First-principles data

orthorhombic MgN₃Zr₂ [Pnma], phosphorus interstitial by r2SCAN (remark: with one N atom pushed out of its site) → single-atom phosphorus binding energy in the host -5.53 eV, volume change on inserting one P atom 21.7 Å³